## Co<sub>4</sub>Al<sub>3</sub>Si (R3, #146)
r²SCAN+rVV10 results
density of states within about 0.2 eV of the Fermi energy: 0.752 states/eV per atom